Ta3Al2C (P4132, #213) was studied in DFT-r2SCAN, where its conventional cell volume (24 atoms) equals 351.6 Å³.
double perovskite Ca2AlTaO6 was studied in B3LYP, where its conventional cell volume (20 atoms) equals 225.8 Å³ and its volume per atom equals 11.29 Å³.